Formula  Space group  Functional  Result
AgLaP2Se6  P-31c  r2SCAN+rVV10  conventional cell volume 541.6 Å³; number of formula units Z 2
TaNbAs$_2$P$_2$  P1  DFT-PBEsol  cell volume 99.76 Å³; number of atoms in the cell 6; volume per atom 16.63 Å³